{"formula": "Ga6NbTi", "sg": "No. 123", "xc": "r2SCAN", "conventional cell volume (Z = 1) [Å³]": 124.4}
{"formula": "As2BaHf", "sg": "No. 166", "xc": "r2SCAN", "cell volume V (hexagonal axes) [Å³]": 319.4, "number of atoms in the cell": 12}